With r²SCAN, we obtain for bcc cesium a unit cell volume of 247.0 Å³ and a number of atoms in the cell of 2.
With LDA, we obtain for monoclinic HfO2 (P21/c) a unit cell volume (Z = 4) of 132.1 Å³ and a volume per atom of 11.01 Å³.